DFT results

Rb₃CeU₂O₉ in P3m1; r2SCAN+U; energy above hull (E_hull) 33 meV atom⁻¹; ρ 6.83 g/cc
Rb₂ZnGe₂O₆ in C222₁; r2SCAN with spin–orbit coupling; VB spin splitting 0.00 meV; magnitude of the conduction-band spin splitting 0.00 meV
Cd₃BeS₄ in P4̄3m, In_{Cd}, defect formation energy minimized over growth conditions; r2SCAN with HSE06 band edges (remark: further charges may be stable); formation energy in the +1 charge state with the Fermi level at the valence band maximum -1.81 eV; formation energy in the -1 charge state with the Fermi level at the valence band maximum 3.78 eV
Ca₂Pd₄ZnSb₃ in P4̄m2; r2SCAN; unscreened Drude plasma energy 4.31 eV; minimum unscreened plasma energy over polarizations 3.67 eV; lowest plasmon frequency 13.35 eV; plasmonic FOM (−Re ε/Im ε) at 633 nm 0.67; solar absorptance αs (opaque) 40 %; fraction of daylight transmitted by a 10-nm-thick film 45 %
In₃₂Ga₈O₆₀ glass; r2SCAN+rVV10 (remark: a learned potential made the glass; this method failed its lab check; its conductivities tend to be low); κAF at 300 K 0.792 W/m-K; thermal diffusivity at 300 K 0.316 mm²/s
Mg7Sn in Fm-3m, +2% biaxial strain in the (001) plane; SOGGA11; average volume per atom 24.8 Å³/atom
CuAl2-type AgIn₂, under an applied pressure of 0.5 GPa; PET-MAD-S 1.6 (machine-learned potential) (remark: without LO-TO splitting); highest Γ-point phonon frequency 172 cm^-1
α-VIr; r2SCAN; λ 0.195; electronic MFP λe (T = 300 K) 13.20 nm
Sc₂Pd₃Au₂ in C2/m; r2SCAN (remark: metallic, and in good metals electrons carry most of the heat); bulk-to-shear modulus ratio 2.69; longitudinal elastic wave velocity (vl) 4.34 km/s; S-wave velocity VS 2.17 km/s; average acoustic velocity 2.43 km/s; θD 282 K; κ_min 0.74 W/m-K
MgTe₆O₁₃ in R3̄; r2SCAN; average ħω_LO 54 meV
PdGeTeS2 in C2/m; r2SCAN+rVV10; ω_max 415 cm^-1; highest LO phonon frequency at Γ 415 cm^-1; ⟨ωph⟩ 193 cm^-1; Debye temperature from the first moment of the phonon density of states 371 K; width of the largest phonon bandgap 44 cm^-1; energy of zero-point lattice vibrations 35.9 meV atom⁻¹
Ba₈AuP₅ in I4̄; r2SCAN+rVV10; energy above hull (E_hull) 0.0 meV atom⁻¹; E_coh 4.04 eV per atom; ρ 5.19 g/cc; SOC-corrected formation energy -1.226 eV per atom